Simulation summary

Ba2LuCmO6 (Fm-3m, no. 225) was studied in r2SCAN meta-GGA, where its optical absorption per unit volume of a small spherical particle in water between 400 and 700 nm equals 8.3 μm²/μm³ and its optical absorption per unit volume of a small spherical particle in water between 700 and 1350 nm equals 24 μm²/μm³.
Mo3Ho2Si4 (P21/c, no. 14) was studied in r2SCAN meta-GGA, where its unscreened free-carrier plasma energy ħω_p equals 1.59 eV, its minimum principal-axis bare plasma energy ħω_p,min equals 1.47 eV, its energy of the lowest-lying plasmon equals 19.00 eV, its absorptance averaged over the solar spectrum in the opaque limit equals 48 %, its visible transmittance T_vis at a film thickness of 10 nm equals 24 % and its width of the hyperbolic region equals 0.00 eV.
K2RuN3O5Cl3 (P21/m, no. 11) was studied in r2SCAN meta-GGA, where its main component Vzz of the EFG tensor at Ru equals 3.06 ×10²¹ V/m², its ruthenium electric field gradient (EFG) asymmetry parameter equals 0.17, its absolute value of the nuclear quadrupole coupling constant of ruthenium equals 34.1 MHz and its highest nuclear quadrupole resonance frequency of ruthenium equals 10.2 MHz.
Pu2LiRb3O9 (P-3m1, no. 164) was studied in r2SCAN shifted to the HSE06 gap, where its refractive index n (λ → ∞) equals 2.23, its clamped-ion dielectric permittivity ε(∞) equals 4.96, its refractive index at 589 nm equals 2.41, its double refraction at long wavelengths equals 0.020, its 589 nm birefringence equals 0.034 and its photon energy at which the direct absorption coefficient reaches 1 μm⁻¹ equals 2.74 eV.
Within HSE06 hybrid DFT, Cu2SrGeTe4 (I-42m, no. 121) (remark: doubtful: it includes the strain energy of another functional's geometry) is found to have an E_form of -0.53 eV per atom.
Within r2SCAN meta-GGA, CaCuAg (P-6m2) is found to have a perceptual lightness L* of 86, an a* of -5, a CIELAB yellow-blue coordinate b* of 11 and a metric chroma C*ab of 12.
An arsenic vacancy (V_{As}) in ordered GaAs0.875P0.125 (F-43m, no. 216) (Wyckoff position 4a (0, 0, 0)) was studied in HSE06 hybrid DFT (remark: further charges may be stable), where its trap level Et − Ev (3+/1+) equals 0.07 eV, its trap depth Ec − Et (3+/1+) equals 1.42 eV, its trap level Et − Ev (1+/0) equals 1.49 eV and its trap depth Ec − Et (1+/0) equals 0.00 eV.
AlBNP (Pmc21, no. 26) was studied in r2SCAN+rVV10, where its computed electronic band gap equals 1.05 eV.
C5H7CdCl2N3O3 (P-1, no. 2) was studied in r2SCAN+rVV10, where its specific heat cv at 298 K equals 0.738 J/g·K.
Within r2SCAN with HSE06 band edges, a nickel atom occupying a germanium lattice site (Ni_{Ge}) in BGO (BGO) (growth conditions giving the lowest defect formation energy) (remark: further charges may be stable) is found to have a defect formation energy at the valence band maximum (q = +1) of 1.39 eV, a defect formation energy at the valence band maximum (q = 0) of 2.10 eV, a defect formation energy at the valence band maximum (q = -1) of 3.33 eV, a defect formation energy at the valence band maximum (q = -2) of 5.89 eV, a defect formation energy at the valence band maximum (q = -3) of 10.26 eV and a defect formation energy at the valence band maximum (q = -4) of 14.93 eV.
Within HSE06 hybrid DFT, KCsAsF6 (P3m1, no. 156) is found to have a computed electronic band gap of 0.00 eV.
Gd2TeS2 (P-3m1) was studied in r2SCAN+rVV10 (remark: without LO-TO splitting), where its ω_max(Γ) equals 279 cm⁻¹.
Within r2SCAN meta-GGA, the (101) SnAu2Ho2 surface (P42/mnm, no. 136) (HoAu termination above Sn) is found to have an out-of-plane displacement of outer holmium atoms (positive away from the slab centre) of -0.28 Å and an out-of-plane displacement of outer gold atoms (positive away from the slab centre) of -0.01 Å.
Within G₀W₀@r2SCAN, ScGeTe3 (P21/m) is found to have a τe at 2 eV (G₀W₀) of 8.7 fs, a G₀W₀ IMFP for 2 eV electrons of 1.4 nm, a G₀W₀ IMFP for 5 eV electrons of 0.5 nm, a G0W0 quasiparticle lifetime of holes 2 eV below the Fermi level of 2.7 fs and a G0W0 hole inelastic mean free path at 2 eV of 0.8 nm.
Within HSE06 hybrid DFT, a statistically disordered mixed crystal of Mg0.244Zn0.756Se (F-43m, no. 216) is found to have a computed electronic band gap of 2.71 eV.
P213 ZrOS(110) on Pnma CaZrO3(001) was studied in r2SCAN+rVV10, where its work of separation equals 1.77 J m-2, its shortest interatomic distance across the interface equals 2.00 Å and its interfacial dipole energy equals 1.45 eV.
Within r2SCAN+rVV10, magnesium tungsten oxide (C2/c, no. 15) is found to have an effective mass of electrons of 2.20 mₑ.
A mercury antisite on the phosphorus site (Hg_{P}) in HgNa4P2 (R-3m, no. 166) was studied in r2SCAN+rVV10 with HSE06 band edges (remark: further charges may be stable), where its no. of unpaired e⁻ (charge +1) equals 0.00 and its no. of unpaired e⁻ (charge 0) equals 1.
AlGaCaS4 (P4/nbm, no. 125) was studied in DFT (PBEsol), where its c13 equals 19.25 GPa, its c33 equals 133.4 GPa, its c44 equals 24.18 GPa, its ν (Hill average) equals 0.245, its speed of sound (longitudinal, polycrystalline) equals 5.147 km s⁻¹ and its isotropic aggregate VS equals 2.990 km s⁻¹.
Within r2SCAN meta-GGA, K2AlInO4 (P2/m) (on the lattice of K2ScInO4) is found to have a lowest optical-branch frequency at the BZ center (negative for an imaginary mode) of -88.68 cm⁻¹, an average electronic part of the relative permittivity of 3.418 and a long-wavelength refractive index n∞ averaged over polarisation directions of 1.849.
Within r2SCAN with HSE06 band edges, interstitial Si in La2SiO5 (P21/c) (remark: further charges may be stable) is found to have a trap level Et − Ev (4+/2+) of 3.53 eV, a trap depth Ec − Et (4+/2+) of 2.70 eV, a trap level Et − Ev (2+/0) of 4.04 eV, a trap depth Ec − Et (2+/0) of 2.20 eV, a trap level Et − Ev (0/2−) of 4.29 eV and a trap depth Ec − Et (0/2−) of 1.95 eV.
Ti2Sr2Sb2OF2 (I4/mmm, no. 139) was studied in r2SCAN meta-GGA, where its Ti 3d orbital occupancy per atom equals 2.7, its Ti 3d-band center vs. EF (occupied states) equals -2.49 eV, its Sb 5s orbital occupancy per atom equals 1.7, its Sb 5s-band center vs. EF (occupied states) equals -9.55 eV, its Sb 5p orbital occupancy per atom equals 4.2 and its Sb 5p-band center vs. EF (occupied states) equals -2.55 eV.
The O 1s photoelectron line of Nb3TiO6 (R-3, no. 148) (reference: IrO2, in space group 136) was studied in r2SCAN meta-GGA, where its binding energy relative to the valence band maximum equals 530.31 eV, its core-level binding energy shift equals 0.31 eV, its initial-state term of the binding energy shift ΔEB equals -0.57 eV and its final-state screening contribution to the chemical shift equals 0.88 eV.
Within MS2, wurtzite-derived Zn2PN3 is found to have an E_form of -0.39 eV per atom.